Simulation summary

[r2SCAN+rVV10] Rb₃GdBr₆ [C2, #5], 155Gd Mössbauer spectroscopy: δ(Gd) relative to the SmPd₃ source = 0.53 mm/s, electric quadrupole interaction parameter eQV_zz for gadolinium = -0.67 mm/s, principal EFG component Vzz at the Gd site = -1.52 ×10²¹ V/m², EFG asymmetry parameter η at the Gd site = 0.25